Calculated properties

Y3Pt2Au (space group P4/mmm) by r2SCAN => plasma energy ħω_p 5.58 eV, root-mean-square Fermi velocity 6.82 ×10⁵ m/s, product of electrical resistivity ρ and carrier mean free path λ 11.3 ×10⁻¹⁶ Ω m², lowest Drude plasma frequency 4.87 eV, maximum plasma energy ħω_p 5.90 eV, electrical resistivity times electron mean free path (ρ·λ) for transport along the best axis 10.3 ×10⁻¹⁶ Ω m²
BaNi6B4 (space group P-3m1) by r2SCAN => plasma energy ħω_p 3.14 eV, root-mean-square Fermi velocity 3.07 ×10⁵ m/s, product of electrical resistivity ρ and carrier mean free path λ 15.9 ×10⁻¹⁶ Ω m², lowest Drude plasma frequency 3.07 eV, maximum plasma energy ħω_p 3.27 eV, electrical resistivity times electron mean free path (ρ·λ) for transport along the best axis 15.0 ×10⁻¹⁶ Ω m²
La6Fe2Zn (space group Immm) by r2SCAN => plasma energy ħω_p 1.86 eV, root-mean-square Fermi velocity 2.22 ×10⁵ m/s, product of electrical resistivity ρ and carrier mean free path λ 34.8 ×10⁻¹⁶ Ω m², lowest Drude plasma frequency 1.63 eV, maximum plasma energy ħω_p 2.04 eV, electrical resistivity times electron mean free path (ρ·λ) for transport along the best axis 31.1 ×10⁻¹⁶ Ω m²
Ca6Pt2In (space group Immm) by r2SCAN => plasma energy ħω_p 2.30 eV, root-mean-square Fermi velocity 3.15 ×10⁵ m/s, product of electrical resistivity ρ and carrier mean free path λ 33.2 ×10⁻¹⁶ Ω m², lowest Drude plasma frequency 1.61 eV, maximum plasma energy ħω_p 2.84 eV, electrical resistivity times electron mean free path (ρ·λ) for transport along the best axis 24.3 ×10⁻¹⁶ Ω m²
MgNiAs (space group P4/nmm) by r2SCAN => plasma energy ħω_p 4.01 eV, root-mean-square Fermi velocity 4.33 ×10⁵ m/s, product of electrical resistivity ρ and carrier mean free path λ 13.8 ×10⁻¹⁶ Ω m², lowest Drude plasma frequency 3.55 eV, maximum plasma energy ħω_p 4.22 eV, electrical resistivity times electron mean free path (ρ·λ) for transport along the best axis 12.5 ×10⁻¹⁶ Ω m²
Ti3CrMn4 (space group P4/mmm) by r2SCAN => plasma energy ħω_p 4.16 eV, root-mean-square Fermi velocity 3.47 ×10⁵ m/s, product of electrical resistivity ρ and carrier mean free path λ 10.6 ×10⁻¹⁶ Ω m², lowest Drude plasma frequency 3.41 eV, maximum plasma energy ħω_p 4.48 eV, electrical resistivity times electron mean free path (ρ·λ) for transport along the best axis 8.98 ×10⁻¹⁶ Ω m²
ThPtSi (space group I41md) by r2SCAN => plasma energy ħω_p 3.04 eV, root-mean-square Fermi velocity 3.21 ×10⁵ m/s, product of electrical resistivity ρ and carrier mean free path λ 18.6 ×10⁻¹⁶ Ω m², lowest Drude plasma frequency 2.19 eV, maximum plasma energy ħω_p 3.38 eV, electrical resistivity times electron mean free path (ρ·λ) for transport along the best axis 15.6 ×10⁻¹⁶ Ω m²
Sc4C2S (space group Cmcm) by r2SCAN => plasma energy ħω_p 1.87 eV, root-mean-square Fermi velocity 2.43 ×10⁵ m/s, product of electrical resistivity ρ and carrier mean free path λ 36.1 ×10⁻¹⁶ Ω m², lowest Drude plasma frequency 1.35 eV, maximum plasma energy ħω_p 2.52 eV, electrical resistivity times electron mean free path (ρ·λ) for transport along the best axis 20.8 ×10⁻¹⁶ Ω m²
double perovskite Ba2DyReO6 by r2SCAN => plasma energy ħω_p 1.69 eV, root-mean-square Fermi velocity 2.00 ×10⁵ m/s, product of electrical resistivity ρ and carrier mean free path λ 35.5 ×10⁻¹⁶ Ω m²
La6Bi2Sb3Se (space group C2/m) by r2SCAN+rVV10 => plasma energy ħω_p 2.59 eV, root-mean-square Fermi velocity 6.24 ×10⁵ m/s, product of electrical resistivity ρ and carrier mean free path λ 47.0 ×10⁻¹⁶ Ω m², lowest Drude plasma frequency 2.28 eV, maximum plasma energy ħω_p 2.80 eV, electrical resistivity times electron mean free path (ρ·λ) for transport along the best axis 40.7 ×10⁻¹⁶ Ω m²
Zr3Ti3Au2 (space group Pmm2) by r2SCAN => plasma energy ħω_p 2.45 eV, root-mean-square Fermi velocity 2.16 ×10⁵ m/s, product of electrical resistivity ρ and carrier mean free path λ 19.4 ×10⁻¹⁶ Ω m², lowest Drude plasma frequency 2.25 eV, maximum plasma energy ħω_p 2.62 eV, electrical resistivity times electron mean free path (ρ·λ) for transport along the best axis 17.5 ×10⁻¹⁶ Ω m²
LaMg4Rh2 (space group P42/mnm) by r2SCAN => plasma energy ħω_p 3.78 eV, root-mean-square Fermi velocity 5.66 ×10⁵ m/s, product of electrical resistivity ρ and carrier mean free path λ 20.6 ×10⁻¹⁶ Ω m², lowest Drude plasma frequency 3.59 eV, maximum plasma energy ħω_p 3.87 eV, electrical resistivity times electron mean free path (ρ·λ) for transport along the best axis 19.6 ×10⁻¹⁶ Ω m²